Computed values

Calculations on rhombohedral Al2GaInSb4 in R3m (start: r²SCAN) with derived from G0W0@r2SCAN yield a computed mismatch between the G0W0 gap and 0.95 eV of 0.10 eV.